Simulation summary

Crystal & Symmetry & Method & Remark & Result \\
\hline
trigonal sodium barium oxide Na2BaO2 & P-3m1 & r²SCAN & - & unit-cell volume 84.10 Å³; number of atoms in the cell 5 \\
orthorhombic Cd2ZnSSe2 & Cmc2_1 & r²SCAN & - & unit-cell volume (24 atoms) 610.6 Å³ \\
orthorhombic Mg3B2N4 & Ccce & r²SCAN & - & unit-cell volume 517.7 Å³; number of formula units Z 4 \\
cubic NaTaO3 & Pm-3m & SCAN+rVV10 & - & unit-cell volume 60.84 Å³; number of atoms in the cell 5 \\
Mg3ZnTe4 & Pmn21 & r²SCAN+rVV10 & - & unit-cell volume (16 atoms) 513.1 Å³; volume per atom 32.07 Å³ \\
tetragonal AmOI & P4/nmm & r²SCAN+rVV10 & - & unit-cell volume (6 atoms) 148.0 Å³; volume per atom 24.66 Å³ \\
monoclinic HfO2 & - & GGA-PBE & - & unit-cell volume 138.8 Å³; number of formula units Z 4 \\
orthorhombic indium silver oxide InAg3O2 & Cmme & GGA-PBEsol & - & unit-cell volume (24 atoms) 431.3 Å³ \\
trigonal Ti4In2SiO & P-3m1 & GGA-PBEsol & - & unit-cell volume 129.0 Å³; number of formula units Z 1 \\
wurtzite GaSb & - & LDA & - & unit-cell volume 111.1 Å³; number of formula units Z 2 \\
rhombohedral zinc tin sulfide ZnSnS3 & R-3 & HSE06+D3(BJ) & - & unit-cell volume (hexagonal axes, 30 atoms) 608.4 Å³; volume per atom 20.28 Å³ \\
tetragonal rhodium copper germanide Rh2CuGe & P4/mmm & r²SCAN & - & unit-cell volume (4 atoms) 52.54 Å³ \\
cubic tantalum aluminum carbide Ta3AlC & Pm-3m & r²SCAN & - & unit-cell volume 77.97 Å³; number of formula units Z 1 \\
tetragonal CaRu2GeSi & P4/nmm & r²SCAN & - & unit-cell volume 174.1 Å³; number of atoms in the cell 10; volume per atom 17.41 Å³ \\
rhombohedral Ca2GeI6 & R-3m & r²SCAN+D3(BJ) & - & unit-cell volume (hexagonal axes, Z = 3) 1051 Å³; volume per atom 38.93 Å³ \\
monoclinic lead tin telluride PbSn5Te6 & C2/m & TM & doubtful: the cell isn't fully relaxed & unit-cell volume 755.4 Å³; number of atoms in the cell 24 \\